Calculated properties

When substitutional Te on the Br site in KInBr₃ [P3̄] (at (x, y, z) = (0.09, 0.39, 0.12), Wyckoff 6g) is calculated with DD-RSH-CAM, the ε(1+/1−) − E_v is 2.49 eV and the E_c − ε(1+/1−) is 2.18 eV.
When an interstitial Ni atom in wurtzite aluminium nitride is calculated with HSE, the ε(2+/1+) − E_v is 1.89 eV, the E_c − ε(2+/1+) is 3.71 eV, the ε(1+/0) − E_v is 3.00 eV and the E_c − ε(1+/0) is 2.60 eV.
When Gd on Cu's site in Cu2MgSiSe4 [Pmn21] is calculated with HSE (remark: further charges may be stable; 4f levels left out), the ε(2+/0) − E_v is 1.32 eV, the E_c − ε(2+/0) is 0.86 eV, the ε(0/2−) − E_v is 1.93 eV and the E_c − ε(0/2−) is 0.25 eV.
When O vacancy in amorphous ZrSiO4 (mean over sites) is calculated with r²SCAN (remark: the same calculation in HSE06 failed its lab check; a learned potential made the glass), the ε(2+/1+) − E_v is 3.45 eV, the ε(1+/0) − E_v is 2.97 eV, the ε(0/1−) − E_v is 4.22 eV, the ε(1−/2−) − E_v is 4.27 eV, the ε(2+/0) − E_v is 3.21 eV and the ε(0/2−) − E_v is 4.24 eV.
When the O vacancy in SrLaInO₄ [Pca2₁] (position 4a, x/a = 0.03, y/b = 0.46, z/c = 0.78) is calculated with DD-RSH-CAM (remark: further charges may be stable), the ε(2+/1+) − E_v is 3.38 eV, the E_c − ε(2+/1+) is 2.13 eV, the ε(1+/0) − E_v is 3.67 eV and the E_c − ε(1+/0) is 1.85 eV.
We ran r²SCAN on the vacancy–Sn complex (V_Hf–Sn_Hf) in monoclinic hafnium(IV) oxide (remark: the host may rearrange around Sn_Hf–v_Hf(0); the host may rearrange around Sn_Hf–v_Hf(-1); Sn_Hf–v_Hf can rearrange into a lower defect) and found that its ε(0/1−) − E_v is 0.42 eV.
When substitutional Al on the Sn site in Tb₃CuSnS₇ [P6₃] is calculated with r²SCAN with HSE06 band edges (remark: further charges may be stable; 4f levels left out), the ε(0/1−) − E_v is 0.43 eV and the E_c − ε(0/1−) is 2.13 eV.
We ran r²SCAN+rVV10 with HSE06 band edges on Se vacancy in Ba3InSe4Br [I4/mcm] and found that its ε(2+/0) − E_v is 1.22 eV and its E_c − ε(2+/0) is 1.93 eV.
When Sn on Bi's site in BiSnSbO6 [P-31c] is calculated with HSE, the ε(1+/1−) − E_v is 1.91 eV and the E_c − ε(1+/1−) is 1.53 eV.
We ran HSE on Nb on the Li site in trilithium niobate [P2/c] (at (0, 0.09, 0.25) on a 2e lattice site) and found that its ε(4+/3+) − E_v is 3.22 eV, its ε(3+/2+) − E_v is 3.24 eV, its E_c − ε(3+/2+) is 2.24 eV, its ε(2+/1+) − E_v is 3.73 eV and its E_c − ε(2+/1+) is 1.74 eV.
We ran HSE on Al on Si's site in Be2SnSiAs4 [I-4] and found that its ε(0/1−) − E_v is 0.03 eV and its E_c − ε(0/1−) is 1.28 eV.
When F on Te's site in Sr3TeS2 [Immm] is calculated with DD-RSH-CAM, the ε(1+/0) − E_v is 2.73 eV and the E_c − ε(1+/0) is 0.54 eV.
When the B vacancy in CaGe(BO₃)₂ [R3̄] is calculated with HSE, the ε(2−/3−) − E_v is 3.83 eV and the E_c − ε(2−/3−) is 2.87 eV.
When substitutional O on the P site in SrP₃ [C2/m] (8j site at (0.15, 0.25, 0.99)) is calculated with HSE, the ε(1+/0) − E_v is 0.13 eV, the E_c − ε(1+/0) is 0.83 eV, the ε(0/1−) − E_v is 0.31 eV and the E_c − ε(0/1−) is 0.65 eV.
As measured, ZnS (phase not stated) has a defect level above the valence band of 550 meV (for P, acceptor). When P on S's site in zinc-blende ZnS [F-43m] is calculated with r²SCAN with HSE06 band edges, the ε(2+/1+) − E_v is 0.08 eV, the E_c − ε(2+/1+) is 3.29 eV, the ε(0/1−) − E_v is 1.01 eV and the E_c − ε(0/1−) is 2.36 eV.
We ran r²SCAN on the Si–Ga complex (Si_Sb–Ga_Sb) in zinc-blende gallium(III) antimonide [F4̄3m] and found that its ε(1−/2−) − E_v is 0.23 eV and its ε(2−/3−) − E_v is 0.30 eV.